Crystal, Space group, Theory, Remark, Result
V2Os, P-3m1, DFT-PBEsol, -, unit cell volume 78.76 Å³; number of formula units Z 2
AlGe14As, R3m, DFT-r2SCAN, -, "unit cell volume (hexagonal axes, 48 atoms) 1105 Å³"
ScNbV2P2, I4mm, DFT-PBEsol, -, unit cell volume 171.2 Å³; number of atoms in the cell 12
NaAgGa8, C2/m, DFT-PBEsol, doubtful, unit cell volume 383.2 Å³; number of formula units Z 2
MgAgAs-type ErPdSb, -, r2SCAN+D4, -, unit cell volume 274.6 Å³; number of formula units Z 4; volume per atom 22.88 Å³
cubic lead titanate, -, BLYP, -, unit cell volume (5 atoms) 64.90 Å³
Hf3Co2Au3, P-62m, DFT-r2SCAN, -, unit cell volume (8 atoms) 134.2 Å³; volume per atom 16.78 Å³
ZnHg3Se4, R3m, DFT-PBEsol, -, unit cell volume (hexagonal axes) 651.7 Å³; number of atoms in the cell 24
orthoferrite SmFeO3, Pnma, DFT-PBE, -, unit cell volume 237.2 Å³; number of formula units Z 4; volume per atom 11.86 Å³
YAuZnAl2, I4mm, DFT-HSE06, -, unit cell volume (10 atoms) 191.3 Å³; volume per atom 19.13 Å³
HfMoSeTe3, P-6m2, r2SCAN+rVV10, -, unit cell volume 321.1 Å³; number of formula units Z 2
ZnVFeO4, Cmcm, PBE+U, -, unit cell volume 336.0 Å³; number of formula units Z 4; volume per atom 12.00 Å³
ScV2O4, I4_1/amd, r2SCAN+U, -, unit cell volume (Z = 4) 317.5 Å³
FeBe3, P6_3/mmc, DFT-r2SCAN, -, unit cell volume 68.48 Å³; number of formula units Z 2
Hf3Ti2NbCoSb2, Amm2, OFR2, -, unit cell volume (Z = 2) 336.3 Å³
Ag4La3SbO4S4, I4mm, DFT-r2SCAN, -, unit cell volume 586.9 Å³; number of formula units Z 2